Simulation summary

Formula, Symmetry, Theory, Result
La4InAl, No. 12, DFT (r2SCAN), field gradient Vzz (In) 12.7 ×10²¹ V/m²; quadrupole coupling size (In) 238 MHz; highest NQR line (In) 39.6 MHz; field gradient Vzz (Al) 2.01 ×10²¹ V/m²; field gradient's asymmetry (Al) 0.33
CuAu-type CuInTe2, -, r²SCAN+rVV10, field gradient Vzz (Cu) -0.42 ×10²¹ V/m²; field gradient's asymmetry (Cu) 0.00; quadrupole coupling size (Cu) 2.24 MHz; highest NQR line (Cu) 1.12 MHz; field gradient Vzz (In) -1.48 ×10²¹ V/m²; field gradient's asymmetry (In) 0.00
TaNi2TeSe, No. 62, r²SCAN+rVV10, field gradient Vzz (Se) 13.2 ×10²¹ V/m²; field gradient's asymmetry (Se) 0.09
Ba6Bi2SbAs, No. 14, r²SCAN+rVV10, field gradient Vzz (Bi) -14.8 ×10²¹ V/m²; field gradient's asymmetry (Bi) 0.54; quadrupole coupling size (Bi) 151 MHz; highest NQR line (Bi) 24.6 MHz; field gradient Vzz (Sb) 8.06 ×10²¹ V/m²; field gradient's asymmetry (Sb) 0.37